DFT results

r2SCAN meta-GGA gives TaW7 (space group P4/mmm) a spectral bandwidth of optical hyperbolicity of 0.00 eV, a CIELAB chroma of 3, a L* value of 78.7, a CIELAB a* of 2, a CIE b* of 2 and a lowest plasma energy ħω_p over all polarisations of 6.31 eV. r2SCAN meta-GGA predicts that orthorhombic IrTe₂ (space group Pnma, No. 62) has a spectral bandwidth of optical hyperbolicity of 0.16 eV, a CIELAB chroma of 1, a L* value of 78, a CIELAB a* of -1, a CIE b* of -1 and a lowest plasma energy ħω_p over all polarisations of 0.89 eV. r2SCAN meta-GGA predicts that hexagonal ZnAl (space group P6₃/mmc, No. 194) has a spectral bandwidth of optical hyperbolicity of 0.00 eV, a CIELAB chroma of 1, a L* value of 97, a CIELAB a* of 0.00, a CIE b* of 1 and a lowest plasma energy ħω_p over all polarisations of 7.87 eV. r2SCAN meta-GGA gives tetragonal BaLa₈Co₄ (space group I4/m, No. 87) a spectral bandwidth of optical hyperbolicity of 0.00 eV, a CIELAB chroma of 1, a L* value of 80, a CIELAB a* of 1, a CIE b* of 0.0 and a lowest plasma energy ħω_p over all polarisations of 1.67 eV. r2SCAN meta-GGA gives Sc2TiIr5B2 (space group P4/mbm) a spectral bandwidth of optical hyperbolicity of 0.56 eV, a CIELAB chroma of 0.0, a L* value of 76, a CIELAB a* of 0.00, a CIE b* of 0.0 and a lowest plasma energy ħω_p over all polarisations of 0.86 eV. r2SCAN meta-GGA predicts that monoclinic Dy₃Rh₇Si₄ (space group C2/m, No. 12) has a spectral bandwidth of optical hyperbolicity of 0.00 eV, a CIELAB chroma of 1, a L* value of 79, a CIELAB a* of 1, a CIE b* of 1 and a lowest plasma energy ħω_p over all polarisations of 1.94 eV.